Computed values

crystal & symmetry & method & result \\
\hline
ordered Hf$_{0.5}$Zr$_{0.5}$O$_2$ & I-4m2 & MACE-MPA-0 (machine-learned potential) & cell volume V (12 atoms) 175.6 Å³; volume per atom 14.63 Å³ \\
TiTaAu & P4/nmm & LDA & cell volume V 98.53 Å³; number of formula units Z 2 \\
Co3 Na1 O6 & Cm, no. 8 & GGA-PBEsol & cell volume V (Z = 2) 227.0 Å³ \\
LaTi$_2$SbO$_6$ & Cm & GGA-PBEsol & cell volume V 246.3 Å³; number of atoms in the cell 20 \\
SrPdSn$_2$ & Cmcm & r²SCAN & cell volume V 420.6 Å³; number of formula units Z 4 \\
ZnCN$_2$ & C2/m & PET-OMat-S (machine-learned potential) & cell volume V 88.23 Å³; number of formula units Z 2 \\
BiAlO3 & Pnma & HSE & cell volume V (20 atoms) 215.0 Å³ \\
rutile SnO$_2$ & - & SevenNet-l3i5 (machine-learned potential) & cell volume V 75.66 Å³; number of atoms in the cell 6; volume per atom 12.61 Å³ \\
ordered CsIn$_{0.5}$Ga$_{0.5}$H$_2$ & Amm2 & PET-OMAD-S+D3(BJ) (machine-learned potential) & cell volume V 350.3 Å³; number of atoms in the cell 16; volume per atom 21.90 Å³ \\
MnTiSe$_4$ & P2/m & r²SCAN & cell volume V 137.2 Å³; number of formula units Z 1 \\
alpha-Si$_3$N$_4$ & - & SCAN & cell volume V 290.9 Å³; number of atoms in the cell 28 \\
LaRuSn & P4/nmm & BEEF-vdW & cell volume V 154.2 Å³; number of formula units Z 2 \\